Simulation summary

Within r²SCAN, Pt2CuGa (space group Cmmm, No. 65) is found to have a states at Fermi level with spin-orbit coupling of 0.30 per eV per atom.

Ba2EuBiO6 (space group P-1, No. 2) was studied in r²SCAN, where its electron mass (at 6° from [011]) equals 3.2 m_e, its electron mass (at 6° from [01−1]) equals 4.2 m_e and its electron mass (at 3° from the normal to the bc plane) equals 15 m_e.

Within r²SCAN+rVV10, Na3TlAs2 (space group Ibam, No. 72) is found to have an energy above hull of 55 meV/atom, a cohesive energy of 2.36 eV/atom, a density of 4.15 g/cm³ and a formation energy with spin-orbit coupling of -0.387 eV/atom.

AgInSiS4 (space group I-4) was studied in r²SCAN (remark: signs depend on the cell's orientation), where its piezoelectric strain coefficient (d14) equals -9.6 pC/N, its piezoelectric strain coefficient (d15) equals -5.3 pC/N, its piezoelectric strain coefficient (d31) equals 3.0 pC/N and its piezoelectric strain coefficient (d36) equals -17.7 pC/N.